At the r2SCAN meta-GGA level, MnNi$_6$CuH [F$\bar{4}$3m] shows a cell volume V of 358.6 Å³ and a number of atoms in the cell of 36.

According to r2SCAN meta-GGA, La$_2$Fe$_2$Co$_{15}$ [R$\bar{3}$m] has a cell volume V (hexagonal axes, Z = 3) of 758.1 Å³.

According to r2SCAN meta-GGA, Ga$_2$SiSe [Pmm2] has a cell volume V of 92.54 Å³ and a number of atoms in the cell of 4.

According to r2SCAN meta-GGA, Na$_2$BO$_2$(OH) [Pnma] has a cell volume V (Z = 4) of 291.8 Å³.

According to r²SCAN+rVV10, Ba11InSb9 [Iba2] has a cell volume V (84 atoms) of 3296 Å³.

At the PBE0 level, cubic silicon diphosphide shows a cell volume V (12 atoms) of 184.1 Å³ and a volume per atom of 15.34 Å³.

According to r2SCAN meta-GGA, Ti$_6$TaAlC$_4$ [P$\bar{6}$m2] has a cell volume V of 153.7 Å³, a number of atoms in the cell of 12 and a volume per atom of 12.81 Å³.

According to MACE-MPA-0 (machine-learned potential), BaPbTa$_2$O$_6$ [P4/mmm] has a cell volume V of 139.7 Å³ and a number of atoms in the cell of 10.

At the r2SCAN meta-GGA level, Y2TiN2 [P-3m1] shows a cell volume V (5 atoms) of 78.75 Å³ and a volume per atom of 15.75 Å³.

At the WC level, PtPd3 [P-6m2] shows a cell volume V (4 atoms) of 59.28 Å³.

At the r²SCAN+rVV10 level, C9H11ClCu2O10 [Cmcm] shows a cell volume V of 1492 Å³ and a number of atoms in the cell of 132.

According to DFT (PBE), Hf$_3$N$_2$O$_3$ [Cmc2$_1$] has a cell volume V of 458.4 Å³ and a number of atoms in the cell of 32.

At the r2SCAN meta-GGA level, Hf$_2$SnN MAX phase [P6$_3$/mmc] shows a cell volume V (8 atoms) of 132.9 Å³.

According to PBE0, AgCu$_2$PTe$_4$ [I$\bar{4}$2m] has a cell volume V (Z = 2) of 433.6 Å³.

According to GFN1-xTB (tight binding), BP [P63/mmc] has a cell volume V (4 atoms) of 62.98 Å³ and a volume per atom of 15.74 Å³.

At the DFT (PBEsol) level, Pb$_4$SnTe$_5$ [R$\bar{3}$m] shows a cell volume V (hexagonal axes, Z = 3) of 988.7 Å³.